Crystal  Space group  System  Method  Remark  Result
Ba2CuO2F  R-3m  -  HSE  -  E_form -2.5 eV atom⁻¹
Al3 Zr2  P4/m  -  r²SCAN  -  average DOS within approximately ±0.2 eV of the Fermi level 0.483 states/eV per atom
Cu1 O6 Ra2 Se1  I4/mmm  -  HSE  -  total magnetic moment per atom 0.0 μ_B/atom
Bi2 O6 Te1  P2_1/c  O self-interstitial (O_i), in equilibrium with the host's decomposition products  r2SCAN with HSE06 band edges  -  defect formation energy ΔH_D,q (q = +2, E_F = E_V) -0.96 eV; defect formation energy ΔH_D,q (q = +1, E_F = E_V) -0.17 eV; defect formation energy ΔH_D,q (q = 0, E_F = E_V) 1.42 eV; defect formation energy ΔH_D,q (q = -2, E_F = E_V) 6.39 eV
Cu2 Pd1 Pt1  R3m  -  r²SCAN  -  calculated bandgap energy 0.0 eV
Br6 Li2 Po1  P-31m  -  r2SCAN+rVV10  -  effective mass of holes in the a–b plane 2.1 mₑ; hole effective mass along the c axis 1.7 mₑ
Ag8 Mg1 Sn2  Immm  -  r²SCAN  -  Ag 4d contribution to N(E_F) in states per eV per Ag atom 0.046; Sn 5s contribution to N(E_F) in states per eV per Sn atom 0.082; Sn 5p contribution to N(E_F) in states per eV per Sn atom 0.64
Al1 Ho1 O3  Pnma  -  HSE  4f levels left out  calculated bandgap energy 7.6 eV
Au1 Ga1 Sc1  P-62m  -  r²SCAN  -  DOS at the Fermi level (SOC included) 0.23 per eV per atom
MgV4Rh5  P4/mmm  -  r²SCAN  -  spectral width of the indefinite-permittivity range 0.00 eV; average interband contribution to Im(ε) in the 800–2500 nm range 45
Ag1 F4 Li1 Zn1  Imma  -  r²SCAN  -  average Bader charge of Li 0.92 e; average Bader charge of Ag 0.74 e; average Bader charge of Zn 1.50 e; average Bader charge of F -0.79 e
Al1 Mn1 Si1  I4mm  temperature: 300, grain: 20, mass of: Al, mass: 69.7  Boltzmann equation in r2SCAN, with Al's mass set to 69.7  -  relative coherence contribution to the lattice thermal conductivity at 300 K (BTE, r2SCAN, one element's mass changed) 0.00 %; relative weight of four-phonon processes in the scattering of heat-conducting phonons at 300 K after changing the mass of one atomic species (r2SCAN Boltzmann transport) 3.0 %; phonon mean free path at 50% cumulative lattice thermal conductivity at 300 K (BTE, r2SCAN, one element's mass changed) 38.5 nm; κ_ph,a (300 K, r2SCAN BTE, modified mass for one atomic species) 21.98 W m-1 K-1; phonon thermal conductivity along the b axis at T = 300 K from r²SCAN Boltzmann transport calculations with the mass of one atomic species modified 21.98 W m-1 K-1; c-axis lattice thermal conductivity at 300 K from the Boltzmann transport equation in r2SCAN with the atomic mass of one element altered 16.60 W m-1 K-1